[r²SCAN+rVV10] triclinic C10H22O4SeSn2 (P-1): elastic constant (C44) = 5.1 GPa, elastic constant (C55) = 7.2 GPa, elastic constant (C66) = 7.9 GPa, elastic constant (C14) = -1.8 GPa, elastic constant (C15) = -0.9 GPa, elastic constant (C16) = 3.5 GPa
[r²SCAN+rVV10] Pb2ZrTiO6(110) [perovskite (100)] on CaS(100): work of separation = 1.68 J/m², shortest distance across = 2.46 Å, interface dipole = -0.70 eV
[r²SCAN+U] triclinic YMo16O44 (P1), neutral missing O atom, lattice site 1a (0.0 0.53 0.75), μ_O at the O-rich limit (remark: Another defect let the crystal relax to a form that is 6 meV per atom lower, so the crystal is unstable at 0 K, and these numbers are for the undistorted form): change of net moment = 6 μB
[r²SCAN+rVV10] rhombohedral Y8AuSb3Te4 (R-3m): states at Fermi level with spin-orbit coupling = 0.46 per eV per atom
[r2SCAN] tetragonal Zr5Au3 (P4/mmm): bulk modulus = 130 GPa
[r2SCAN] cubic Zr4Ir7Ga6 (Im-3m): shear modulus = 100 GPa, Young's modulus = 259 GPa, Poisson ratio = 0.29, density = 12.9 g/cm³, hydrostatic bulk modulus = 205 GPa, universal anisotropy index = 0.00
[r2SCAN] hexagonal Pb5As3O9Cl (P63/m): energy above hull = 0.0 meV/atom, cohesive energy = 4.12 eV/atom, density = 7.24 g/cm³, formation energy with spin-orbit coupling = -1.280 eV/atom; vs measured: density 7.55 g/cm³ (finnemanite, single crystal, calculated from X-ray cell)
[r2SCAN] Ca2Ge (Pnma): bulk over shear modulus = 1.62, longitudinal sound speed = 4.79 km/s, transverse sound speed = 2.79 km/s, mean sound speed = 3.09 km/s, Debye temperature = 304 K, minimum lattice thermal conductivity = 0.63 W/(m K)